DFT results

MnTaO4 (space group P2/c), (0 1 1) surface, O-terminated, with Mn beneath, from the bulk band edges / hybrid DFT (HSE06) / surface ionization potential (IP): 6.8 eV
amorphous titanium silicon lanthanum niobium oxide (Si/(Ti+Si+La+Nb) = 0.24, La/(Ti+Si+La+Nb) = 0.13, Nb/(Ti+Si+La+Nb) = 0.13) / r²SCAN+rVV10 (remark: a learned potential made the glass; this method failed its lab check; its conductivities tend to be low) / thermal conductivity at 600 K from Allen-Feldman theory: 1.05 W/m-K
Cd2ZnS3 (space group Imm2), N dopant on a S site / r²SCAN, against HSE06's band edges / E_C − E_D: 2.10 eV / acceptor ionisation energy (E_A − E_V): 0.62 eV / ionisation energy of the defect's deepest level with respect to the closer band edge: 0.62 eV
Ba2RhO4 (space group I4/mmm) / DFT (r2SCAN) / second-order elastic constant C11: 191 GPa / second-order elastic constant C12: 119 GPa / second-order elastic constant C13: 67.0 GPa / second-order elastic constant C33: 192 GPa / second-order elastic constant C44: 42.8 GPa / second-order elastic constant C66: 67.9 GPa
YWN3 (space group P2_1/m) / DFT (r2SCAN) / phonon free energy at 50 K: 73 meV atom⁻¹ / phonon free energy at 100 K: 71 meV atom⁻¹ / phonon free energy at 200 K: 61 meV atom⁻¹ / phonon free energy at 298 K: 45 meV atom⁻¹ / phonon free energy at 600 K: -41 meV atom⁻¹ / phonon free energy at 1000 K: -209 meV atom⁻¹
CaBi2O5 (space group Cmcm), (021) surface, ending in half a plane of O over Ca / DFT (r2SCAN) / shift of the outer O atoms toward the vacuum, relative to the slab midplane: -0.02 Å
Sc4AlGe7 (space group I-4m2) / DFT (r2SCAN) / reflectivity (450 nm): 52 % / reflectivity (550 nm): 55 % / reflectivity (633 nm): 57 % / reflectivity (650 nm): 58 %
Ti4CuAgAl6 (space group C2/m) / SevenNet-l3i5 (machine-learned potential) / heat of formation: -0.4 eV atom⁻¹
Rh2PdAl (space group I4/mmm) / PET-MAD-S 1.6 (machine-learned potential) / wavenumber of the lowest-lying optical phonon at the Brillouin zone centre (negative if imaginary): 148.4 cm-1
Ag2PdO2 (space group Immm), temperature: 300 / r²SCAN+rVV10 / lattice contribution to the c-axis thermal conductivity at room temperature from Boltzmann transport theory at the r2SCAN level: 0.88 W/m-K
CuMgScSe3 (space group Cmcm) / DFT (r2SCAN) / atomic volume: 20 Å^3/atom
B4C (space group Cm) / DFT (r2SCAN) / axial strain ε_a (%) at a volume strain of 1%: 0.35 / Δb/b (%) per 1% ΔV/V: 0.33 / per cent change in c-axis length for a unit-cell volume change of 1 per cent: 0.36
Y2Ni2In (space group Cmmm), (0 6 1) surface, no spin / DFT (PBEsol) / WF: 3.5 eV
In3Mo/HfO2 stack / DFT (r2SCAN) (remark: a learned potential made the glass; this method failed a lab check: effective work function on HfO₂) / Φ_m,eff: 3.971 eV
La4CSb2 (space group I4/mmm) / r²SCAN+rVV10 / unscreened free-electron (Drude) plasma energy: 2.89 eV / minimum unscreened ħω_p over polarizations: 2.76 eV / energy of the lowest-lying plasmon: 12.31 eV / solar absorptivity of the opaque material: 60 % / fraction of daylight transmitted by a 10-nm-thick film: 39 % / width of the energy range where the principal components of Re ε differ in sign: 0.00 eV
La2AgS4 (space group P2_1/c) / DFT (r2SCAN) / centroid of the Ag-projected phonon DOS: 83 cm-1 / centroid of the La-projected phonon DOS: 105 cm-1 / centroid of the S-projected phonon DOS: 221 cm-1
LaAu4Ag2 (space group I4/mmm), Pb dopant on an Ag site, 25% Pb / DFT (r2SCAN) / unit-cell parameter a: 7.273 Å / lattice parameter c: 5.516 Å / mean distance between the dopant and its 10 nearest neighbours: 2.969 Å / ΔV_atom/V_atom: 3.092 %
C13H12F2N2O4 (space group Pc) / r²SCAN+rVV10 / energy above the convex hull: 232 meV atom⁻¹ / cohesive energy (E_coh): 5.02 eV atom⁻¹ / crystallographic density D_x: 1.65 g/cm³
AuCoCl3 (space group Cmc21) / rev-vdW-DF2 / maximum spin magnetic moment on a single atom: 2.326 μB
Ca3Au8Al3 (space group C2/m) / DFT (r2SCAN) / second-order elastic constant C11: 119 GPa / second-order elastic constant C12: 67.4 GPa / second-order elastic constant C13: 56.7 GPa / second-order elastic constant C22: 155 GPa / second-order elastic constant C23: 73.0 GPa / second-order elastic constant C33: 87.3 GPa
Cs3OsF7 (space group P4/mbm) / DFT (r2SCAN) / energy above the convex hull: 0.0 meV atom⁻¹ / cohesive energy (E_coh): 4.08 eV atom⁻¹ / crystallographic density D_x: 5.28 g/cm³ / formation energy E_f calculated with spin–orbit coupling (SOC): -2.602 eV atom⁻¹
rock salt sodium bromide (space group Fm-3m) / r²SCAN+rVV10 / Pugh's ratio B/G: 1.67 / longitudinal wave velocity: 3.62 km s⁻¹ / shear-wave speed c_s: 2.09 km s⁻¹ / mean sound speed: 2.32 km s⁻¹ / θ_D: 234 K / κ_L,min: 0.50 W/m-K [experimental value: longitudinal speed of sound 3.33 km/s (NaCl structure, polycrystal, derived from elastic constants and density, VRH average), transverse speed of sound 1.912 km/s (NaCl structure, polycrystal, derived from elastic constants and density, VRH average), Debye temperature 224 K (calorimetric, from low-temperature T^3 dependence)]
NaPtPS4 (space group I4/mcm) / hybrid DFT (HSE06) / calculated minimum vertical band gap: 2.880 eV
CaTiF6 (calcium fluorotitanate) (space group Fm-3m) / DFT (r2SCAN) / EFG tensor eigenvalue V_zz for Ca: 0.00 ×10²¹ V/m² / EFG tensor eigenvalue V_zz for Ti: 0.00 ×10²¹ V/m² / EFG tensor eigenvalue V_zz for F: 6.22 ×10²¹ V/m² / η_Q(F): 0.00